Rb2PuSnTe4 (space group P2/m); r²SCAN+rVV10; states at the Fermi level: 0.59 per eV per atom